First-principles data

- Hf2VAl3 (P6_3/mmc): r2SCAN with spin–orbit coupling magnetocrystalline anisotropy K 2.76 MJ/m³, E_MAE 1.8 meV per magnetic atom, anisotropy field 30 T, magnetic hardness parameter κ 8.14, theoretical (BH)_max 10 kJ/m³, spin magnetization μ₀M 0.23 T
- PtAu3(110) (Pmmm), 9.3 Å film: GGA-PBEsol vacuum work function 5.50 eV
- germanium-tellurium-selenium glass (34 at.% Ge, 35 at.% Te and 31 at.% Se): r2SCAN+rVV10 (remark: a learned potential made the glass) harmonic vibrational heat capacity per unit mass at 500 K 0.262 kJ/(kg K), harmonic vibrational heat capacity per unit mass at 600 K 0.263 kJ/(kg K)
- Sm4O4Se3 (Amm2): r²SCAN maximum polar-mode LO frequency ω_LO 533 1/cm
- Ag3CuIn4Te8 (P-4), at 300 K: r2SCAN+rVV10 wavenumber below which modes carry 50% of the heat in a polycrystal with 100 nm grains 28 1/cm, wavenumber below which modes carry 90% of the heat in a polycrystal with 100 nm grains 75 1/cm
- MnSeO4 (Pmn2_1): r2SCAN+U m_e* along c 0.47 m₀, m_e*[010] 0.49 m₀, electron mass parallel to the a-axis 0.50 m₀
- SrCuSbOSe2 (P2_1/m), substitutional N on the Se site, site 2e at 0.58 0.25 0.71, in the growth that favours it most: r2SCAN with HSE06 band edges E_form at the VBM (q = 0) 3.03 eV, E_form at the VBM (q = -1) 3.09 eV
- CsAuHg (Pmma): r²SCAN N(E_F) with SOC 0.29 per eV per atom